- BrF$_{2}$IRa$_{2}$ (P4mm): DFT (r2SCAN) total spin moment 0.00 μB per formula unit